DFT results

Q: What does PBE+U give for orthorhombic GdPd$_{2}$Ge in Pnma, no. 62?
A: The magnetic moment is 7.18 μB/formula unit.

Task: estimate the r2SCAN meta-GGA result for triclinic Cr$_{4}$Al$_{11}$ in P$\bar{1}$, no. 2 (remark: other calculations of this phase find no net moment).
Answer: magnetic moment 5.01 μB/formula unit

Q: What does r2SCAN meta-GGA give for orthorhombic CaU$_{2}$O$_{6}$ in Immm, no. 71?
A: The magnetic moment is 0.00 μB/formula unit.

Task: estimate the DFT-LDA result for orthorhombic yttrium orthoferrite in Pnma, no. 62.
Answer: magnetic moment 1.0 μB/formula unit